Simulation summary

- KLu2NbO6 (R3): r²SCAN unit-cell volume (hexagonal axes, 30 atoms) 421.3 Å³, volume per atom 14.04 Å³
- RuRhCo6 (Pmm2, orthorhombic): PBEsol unit-cell volume (Z = 1) 89.94 Å³, volume per atom 11.24 Å³
- LiKHgTe (F-43m, cubic): PET-OMat-S (machine-learned potential) unit-cell volume 484.0 Å³, number of atoms in the cell 16
- Li2CaPaS4 (I-4m2): r²SCAN unit-cell volume 342.1 Å³, number of formula units Z 2
- WGeSi (Cm, monoclinic): PET-OMat-S (machine-learned potential) unit-cell volume (Z = 6) 261.7 Å³
- PbRuO3 (Pm-3m, cubic): PET-OMat-S (machine-learned potential) unit-cell volume (Z = 1) 63.54 Å³, volume per atom 12.71 Å³
- PdZrCl6 (C2/m, monoclinic): HSE06+D3 unit-cell volume (16 atoms) 401.1 Å³
- Mg6In5Sn (Immm, orthorhombic): r²SCAN unit-cell volume (Z = 2) 547.7 Å³, volume per atom 22.82 Å³
- Ti4AlCN2 (P63/mmc, hexagonal): r²SCAN unit-cell volume 183.2 Å³, number of formula units Z 2
- ordered In0.75Ga0.25As0.5Sb0.5 (Cm, monoclinic): PET-OMat-S+D3(BJ) (machine-learned potential) unit-cell volume (16 atoms) 482.7 Å³
- Ag3In2BiO6 (C2/m, monoclinic): PBE unit-cell volume (Z = 2) 403.1 Å³
- aluminum antimonate (P3121, trigonal): PBE unit-cell volume 295.1 Å³, number of formula units Z 3, volume per atom 16.39 Å³
- NbPt3S6Se2 (P3m1): rVV10 unit-cell volume 245.1 Å³, number of atoms in the cell 12
- FeSb2O4 (P42/mbc, tetragonal): r²SCAN+rVV10 unit-cell volume 430.1 Å³, number of atoms in the cell 28
- ordered Zn0.2Hg0.8S0.8Te0.2 (I-4, tetragonal): r²SCAN unit-cell volume 522.2 Å³, number of atoms in the cell 20
- ordered Hf0.5Zr0.5C (P4/mmm, tetragonal): optB88-vdW unit-cell volume 51.46 Å³, number of atoms in the cell 4
- Zr2GeN (P63/mmc, hexagonal): r²SCAN unit-cell volume (Z = 2) 126.9 Å³
- YGa4N5 (R-3m, rhombohedral): PBE unit-cell volume (hexagonal axes, Z = 3) 323.2 Å³
- LaIrPb2 (Cmcm, orthorhombic): HSE06 unit-cell volume (16 atoms) 429.3 Å³
- MgZn3Te4 (P-43m, cubic): PET-OMat-S (machine-learned potential) unit-cell volume 246.4 Å³, number of formula units Z 1, volume per atom 30.80 Å³
- KNa2AuS2 (Pnnm, orthorhombic): N12 unit-cell volume 333.9 Å³, number of atoms in the cell 12
- Ba2OTe (P4/nmm, tetragonal): HSE06 unit-cell volume 257.3 Å³, number of formula units Z 2
- Ba3GeO (Pm-3m, cubic): r²SCAN unit-cell volume (Z = 1) 154.7 Å³
- MgScGa6 (P4/mmm, tetragonal): PBEsol unit-cell volume (8 atoms) 136.8 Å³, volume per atom 17.10 Å³
- Hf2WSi2 (P4/mbm): PBEsol unit-cell volume (10 atoms) 162.6 Å³
- blythite (Mn5Si3O12): AM05 unit-cell volume (Z = 8) 1634 Å³, volume per atom 10.21 Å³
- TaMo4C (P4/nmm, tetragonal): r²SCAN unit-cell volume 1021 Å³, number of atoms in the cell 72
- Nb9C3P5SBr (P3m1, trigonal): r²SCAN+D4 unit-cell volume (19 atoms) 288.2 Å³
- CsMg4As3 (P4/mmm, tetragonal): r²SCAN unit-cell volume 216.2 Å³, number of formula units Z 1, volume per atom 27.02 Å³
- WMo5 (P2/m, monoclinic): PET-OMAD-S (machine-learned potential) unit-cell volume 92.39 Å³, number of atoms in the cell 6, volume per atom 15.40 Å³
- Cs2AgNbSe4 (Fddd, orthorhombic): PBEsol unit-cell volume (Z = 8) 2176 Å³
- Co2InAlO6 (P21/c): r²SCAN+U unit-cell volume 748.8 Å³, number of formula units Z 8